Formula, Symmetry, Functional, Result
Ba1 Cl1 N3, "P21/m, no. 11", LAK, unit-cell volume 196.8 Å³; number of formula units Z 2
C4H12I4N2, "P-1, no. 2", HSE06+D3, unit-cell volume 327.4 Å³; number of formula units Z 1
Hg3ZnTe4, Amm2, HSE06, unit-cell volume 536.7 Å³; number of formula units Z 2; volume per atom 33.54 Å³
CeAl2N3, Cmc21, r²SCANh, unit-cell volume 310.8 Å³; number of formula units Z 4
C1 Hf2 N4, "P-3m1, no. 164", PBE, unit-cell volume 87.64 Å³; number of formula units Z 1
CaAlNbIr2, I-4m2, revTPSS, unit-cell volume 190.5 Å³; number of formula units Z 2
VNbO4, C2/m, r2SCAN, unit-cell volume (Z = 4) 305.4 Å³
As2 Cs1 Li1 Si1, "Cmme, no. 67", r²SCAN+rVV10, unit-cell volume (Z = 4) 565.6 Å³; volume per atom 28.28 Å³
ordered In0.5Al0.5P0.25As0.75, "Cm, no. 8", PET-MAD-S 1.6 (machine-learned potential), unit-cell volume (16 atoms) 398.7 Å³; volume per atom 24.92 Å³
Mg3CoSi2O8, Imma, PBE+U, unit-cell volume 557.2 Å³; number of formula units Z 4
Ga2 In1 P1 Sb2, "P3m1, no. 156", PET-OMat-S (machine-learned potential), unit-cell volume 174.0 Å³; number of atoms in the cell 6
Ag1 Au1 In4 Zr2, "Amm2, no. 38", SOGGA, unit-cell volume (16 atoms) 320.5 Å³
Co1 Ni1 P4 W2, "P-3m1, no. 164", rMS-RPBEl, unit-cell volume 105.5 Å³; number of atoms in the cell 8
Ge1 In2 O6 Zn1, "P-3m1, no. 164", BEEF-vdW, unit-cell volume (Z = 1) 137.1 Å³
Al3Se3S, R-3m, r2SCAN, "unit-cell volume (hexagonal axes, 42 atoms) 865.4 Å³"
Pt1 S8 Sn1 Ti2, "P3m1, no. 156", rev-vdW-DF2, unit-cell volume 240.3 Å³; number of atoms in the cell 12
Rh2ZnPdBi8, Cmmm, r2SCAN, unit-cell volume 626.2 Å³; number of atoms in the cell 24
Cu2Hg2SnSe5, C2, r²SCAN+rVV10, unit-cell volume (Z = 4) 1006 Å³; volume per atom 25.15 Å³
Al2 O9 Sr3 Ti1, "P-3m1, no. 164", GAM, unit-cell volume 176.0 Å³; number of atoms in the cell 15
Ag5 Pt1, "Pmmm, no. 47", r²SCAN+rVV10, unit-cell volume 99.13 Å³; number of formula units Z 1
C1 Cl1 K3 S3, "R-3c, no. 167", r2SCAN, unit-cell volume (hexagonal axes) 1324 Å³; number of atoms in the cell 48
Bi2 Ca1 S6 Zr1, "P21/m, no. 11", r2SCAN, unit-cell volume 457.6 Å³; number of atoms in the cell 20
Cu1 Ge1 Lu1, "P63mc, no. 186", PET-OMAD-S (machine-learned potential), unit-cell volume 103.9 Å³; number of atoms in the cell 6
Al2 Ga1 In1 O6, "Cm, no. 8", MACE-MPA-0 (machine-learned potential), unit-cell volume 226.0 Å³; number of formula units Z 2